First-principles data

Within r²SCAN, CaScHf3N5 (space group C2/m) is found to have a unit cell volume (Z = 4) of 482.0 Å³.
Within GGA-PBEsol, Zn4SnSiO8 (space group I-4) is found to have a unit cell volume of 346.3 Å³ and a number of formula units Z of 2.
LaAl (space group P21/m) was studied in MACE-MPA-0 (machine-learned potential), where its unit cell volume equals 118.8 Å³ and its number of atoms in the cell equals 4.
Within r2SCAN+rVV10, BaCaSi (space group P-62m) is found to have a unit cell volume of 294.5 Å³ and a number of formula units Z of 3.
Within GGA-PBEsol, CaNi2Sb2 (space group I4/mmm) is found to have a unit cell volume of 198.0 Å³ and a number of atoms in the cell of 10.
Within MACE-MPA-0 (machine-learned potential), SnZn2S3 (space group P3m1) is found to have a unit cell volume of 142.0 Å³ and a number of formula units Z of 1.
Within r2SCAN+D3(BJ)-ATM, SnSi2O6 (space group C2) is found to have a unit cell volume of 247.2 Å³ and a number of atoms in the cell of 18.
Ir3Te8 (space group P2/m) was studied in vdW-DF-cx, where its conventional cell volume (11 atoms) equals 278.6 Å³.
D019 V3Sn was studied in GGA-PBEsol, where its unit cell volume equals 120.6 Å³ and its number of atoms in the cell equals 8.
Within GGA-PBEsol, Y3Au2In (space group P4/mmm) is found to have a unit cell volume of 140.7 Å³ and a number of atoms in the cell of 6.
Within GGA-PBE, ZrSiGe2 (space group P3m1) is found to have a cell volume of 101.8 Å³ and a number of formula units Z of 1.
WRuPtNi (space group Pmmm) was studied in PET-OMat-S (machine-learned potential), where its volume of the unit cell equals 56.01 Å³ and its number of atoms in the cell equals 4.
Within GGA-PBEsol, W2VSi2 (space group P4/mbm) is found to have a unit cell volume of 137.7 Å³ and a number of formula units Z of 2.
Within r²SCAN, Sc4Ir3 (space group R-3m) is found to have a conventional cell volume (hexagonal axes, 21 atoms) of 390.3 Å³.
Within r²SCAN, ScInMnMoO6 (space group R3) is found to have a volume of the conventional unit cell (hexagonal axes, Z = 3) of 355.7 Å³ and a volume per atom of 11.86 Å³.
Within SCAN, tetraberyllium boride (space group P4/nmm) is found to have a unit cell volume (Z = 2) of 78.30 Å³.
Within r2SCAN+rVV10, Sb2SiO5 (space group C2/c) is found to have a unit-cell volume of 438.1 Å³ and a number of formula units Z of 4.
dimanganese boride (space group I4/mcm) was studied in GGA-PBEsol, where its volume of the conventional unit cell equals 102.7 Å³, its number of formula units Z equals 4 and its volume per atom equals 8.562 Å³.
Within HSE, CaMnF6 (space group R-3m) is found to have a cell volume (hexagonal axes) of 282.5 Å³, a number of formula units Z of 3 and a volume per atom of 11.77 Å³.
Within revPBE+D3, GdCOB (space group Cm) is found to have a volume of the unit cell of 452.2 Å³, a number of atoms in the cell of 36 and a volume per atom of 12.56 Å³.
RbCr3S5 (space group C2/m) was studied in r²SCAN, where its volume of the conventional unit cell equals 706.0 Å³ and its number of atoms in the cell equals 36.
Within GGA-PBEsol, FeTaF6 (space group Fm-3m) is found to have a unit-cell volume (32 atoms) of 517.6 Å³.
Within PET-OMAD-S+D3(BJ) (machine-learned potential), 2H-tungsten diselenide is found to have a unit-cell volume (6 atoms) of 113.0 Å³.
Nb3N (space group P-6m2) was studied in HISS, where its unit cell volume equals 58.69 Å³, its number of formula units Z equals 1 and its volume per atom equals 14.67 Å³.